r²SCAN+rVV10 run on P4/mbm Ta3B2(100) on I4/mmm Bi2O2Se(103) finished: shortest interfacial contact distance = 1.97 Å
r²SCAN+rVV10 run on CuMnAs(100)/Tm2O2S(0001) finished: shortest interfacial contact distance = 2.04 Å, interface dipole = 0.61 eV
r²SCAN+rVV10 run on LiPd(10-10)/PaAs2(001), lattice match 2 finished: shortest interfacial contact distance = 2.61 Å
r²SCAN+rVV10 run on NiSi(111)/Al2Ge2O7(100) finished: shortest interfacial contact distance = 1.63 Å, interface dipole = -1.65 eV
r²SCAN+rVV10 run on TiN(100)/KLaS2(10-14) finished: shortest interfacial contact distance = 2.71 Å, interface dipole = 0.336 eV
r²SCAN+rVV10 run on KSnAs(10-10)/InP(100) finished: shortest interfacial contact distance = 2.64 Å
r²SCAN+rVV10 run on YB4(100)/InP(111)B finished: shortest interfacial contact distance = 1.93 Å, interface dipole = -1.87 eV
r²SCAN+rVV10 run on SiO2(100) [I-42d]/ScF3(110) finished: shortest interfacial contact distance = 1.62 Å
r²SCAN+rVV10 run on hexagonal C(0001)/GaSe(0001) [P63/mmc] finished: shortest interfacial contact distance = 3.57 Å, interface dipole = -0.223 eV
r²SCAN+rVV10 run on YSb(100)/BaAgP(10-10) finished: shortest interfacial contact distance = 2.89 Å, interface dipole = 0.352 eV
r²SCAN+rVV10 run on NbAs(001)/Nb3Pt(100) finished: shortest interfacial contact distance = 2.50 Å
r²SCAN+rVV10 run on Ag(110)/LiZnP(110), lattice match 2 finished: shortest interfacial contact distance = 2.48 Å, interface dipole = 0.644 eV
r²SCAN+rVV10 run on Ni3Ge(100)/Cu2CdGeSe4(001) finished: shortest interfacial contact distance = 2.30 Å, interface dipole = 0.37 eV
r²SCAN+rVV10 run on YNi2(110)/As2Te3(001) finished: shortest interfacial contact distance = 2.22 Å, interface dipole = -0.52 eV
r²SCAN+rVV10 run on Mo2B(101)/Bi2Se3O10(100) finished: shortest interfacial contact distance = 1.39 Å, interface dipole = -1.89 eV
r²SCAN+rVV10 run on Fd-3m MgAl2O4(100) on I-42m Ag2ZnSnS4(001) finished: shortest interfacial contact distance = 2.18 Å